Computed values

According to r2SCAN, La4CaTe5 (space group I4/mmm) has a phonon energy at which the cumulative resistivity at 77 K reaches 50% of its total of 8.4 meV.